DFT results

| Crystal | Symmetry | Theory | Result |
|---|---|---|---|
| NiPdTaTi | P4mm, tetragonal | DFT (r2SCAN) | Re(ε) at 633 nm -0.18; Im(ε) at 633 nm 30 |
| CdGaSbTe | R3m, rhombohedral | r2SCAN+rVV10 | ΔE_hull 42 meV/atom; cohesive energy (E_coh) 2.73 eV per atom; ρ_calc 5.72 g/cm3; ΔH_f (incl. SOC) -0.315 eV per atom |